Task: estimate the PET-MAD-S 1.6+D3(BJ) (machine-learned potential) result for orthorhombic strontium magnesium antimonide Sr2MgSb2 [Cmc2_1].
Answer: volume of the unit cell (20 atoms) 665.1 Å³ and volume per atom 33.25 Å³

Q: What does r2SCAN+D4 give for 2H-vanadium ditelluride?
A: The unit cell volume (6 atoms) is 158.6 Å³.

Q: What does r²SCAN give for orthorhombic magnesium iridium germanide MgIrGe [Pnma]?
A: The conventional cell volume is 195.8 Å³ and the number of formula units Z is 4.

Task: estimate the PET-MAD-S 1.6 (machine-learned potential) result for CsCl-type MgPd [Pm-3m].
Answer: unit-cell volume (Z = 1) 31.38 Å³

Task: estimate the r²SCAN result for half-Heusler LaPdBi.
Answer: unit cell volume 332.0 Å³ and number of atoms in the cell 12

Task: estimate the r²SCAN result for cubic tungsten iridium germanide WIrGe2 [Fm-3m].
Answer: volume of the unit cell (16 atoms) 233.2 Å³ and volume per atom 14.57 Å³

Q: What does PBE give for Cu2ZnSiO4 [P-3m1]?
A: The volume of the unit cell is 89.26 Å³, the number of atoms in the cell is 8 and the volume per atom is 11.16 Å³.

Task: estimate the PET-OMat-S (machine-learned potential) result for monoclinic Co-Sn compound CoSn [P2_1/c].
Answer: unit cell volume 126.9 Å³ and number of atoms in the cell 8

Q: What does r²SCAN give for Mg3Pd2Ga7 [C2/c]?
A: The unit cell volume (48 atoms) is 845.8 Å³.

Q: What does SevenNet-0 (machine-learned potential) give for orthorhombic hafnium vanadium oxide HfVO4 [Cmmm]?
A: The volume of the conventional unit cell (12 atoms) is 138.6 Å³.

Q: What does MACE-MPA-0 (machine-learned potential) give for monoclinic strontium cobalt nickel fluoride SrCo2NiF8 [P2/m] (remark: not the ground state; doubtful)?
A: The cell volume V is 166.6 Å³, the number of formula units Z is 1 and the volume per atom is 13.88 Å³.

Task: estimate the r²SCAN result for tetragonal cesium lithium lutetium antimonide Cs2LiLuSb2 [P-4m2].
Answer: conventional cell volume 227.7 Å³ and number of atoms in the cell 6

Task: estimate the MACE-MPA-0+D3(BJ) (machine-learned potential) result for C18H12N2S2 [C2].
Answer: unit cell volume 731.7 Å³ and number of formula units Z 2

Task: estimate the PBEsol result for tetragonal strontium lead oxide Sr4PbO5 [I4/mmm].
Answer: volume of the conventional unit cell 339.9 Å³, number of atoms in the cell 20 and volume per atom 17.00 Å³

Task: estimate the PBEsol result for monoclinic SnSi4C3Ge2 [Cm].
Answer: conventional cell volume 296.5 Å³ and number of atoms in the cell 20

Task: estimate the SevenNet-l3i5 (machine-learned potential) result for orthorhombic Co-Al compound CoAl7 [Pmmm] (remark: doubtful: it relaxed to a cell whose proportions differ from the given one's by over 8%).
Answer: unit-cell volume (Z = 1) 121.1 Å³

Q: What does LDA give for rhombohedral GeAs2Te4 [R-3m]?
A: The unit cell volume (hexagonal axes, Z = 3) is 559.5 Å³.

Q: What does r2SCAN+rVV10 give for orthorhombic strontium calcium telluride SrCa3Te4 [Cmmm]?
A: The volume of the unit cell is 531.5 Å³ and the number of formula units Z is 2.

Task: estimate the r²SCAN result for hexagonal titanium vanadium silicide Ti3V2Si3 [P6_3/mcm].
Answer: unit cell volume 228.0 Å³ and number of formula units Z 2

Q: What does r²SCAN give for trigonal HoAl3SiC4 [P3m1]?
A: The volume of the unit cell (9 atoms) is 107.3 Å³.

Q: What does HSE06 give for monoclinic gallium vanadate [P2/c]?
A: The unit cell volume is 114.8 Å³ and the number of formula units Z is 2.

Task: estimate the PBEsol result for monoclinic Pb3Hg3SeTe2S3 [Cm].
Answer: volume of the conventional unit cell 707.0 Å³ and number of formula units Z 2

Task: estimate the PBE result for rhombohedral Ag2TaSbO6 [R-3].
Answer: volume of the unit cell (hexagonal axes) 370.1 Å³ and number of formula units Z 3

Q: What does r²SCAN give for cubic Li-Y-Mg compound LiY6Mg22 [Fm-3m]?
A: The unit cell volume is 2850 Å³ and the number of atoms in the cell is 116.

Q: What does r2SCAN+rVV10 give for monoclinic Ga2AlAsTe2Se [Cm]?
A: The unit-cell volume is 374.9 Å³ and the number of atoms in the cell is 14.

Q: What does HSE06 give for tetragonal barium strontium technetium oxide BaSrTc2O6 [P4/mmm]?
A: The cell volume V is 126.4 Å³ and the number of atoms in the cell is 10.

Task: estimate the r2SCAN+rVV10 result for rhombohedral cesium scandium indium telluride CsSc6In7Te14 [R-3].
Answer: unit cell volume (hexagonal axes) 2598 Å³ and number of atoms in the cell 84

Q: What does r²SCAN give for monoclinic cesium potassium iron selenide CsKFe2Se4 [C2]?
A: The volume of the conventional unit cell is 496.2 Å³ and the number of formula units Z is 2.

Q: What does r²SCAN give for orthorhombic Co-Ni-Cu-Al compound CoNiCuAl3 [Cmcm]?
A: The volume of the conventional unit cell (Z = 4) is 292.2 Å³ and the volume per atom is 12.17 Å³.

Task: estimate the r2SCAN+rVV10 result for NaMnF4 [C2/m].
Answer: volume of the conventional unit cell (Z = 2) 151.7 Å³

Task: estimate the SevenNet-0 (machine-learned potential) result for tetragonal Cs2RuF2I4 [I4/mmm] (remark: doubtful: it relaxed to a cell whose proportions differ from the given one's by over 8%).
Answer: conventional cell volume (Z = 2) 695.0 Å³

Task: estimate the HISS+SOC result for AuCuHgGeS4 [I-4].
Answer: cell volume (Z = 2) 335.8 Å³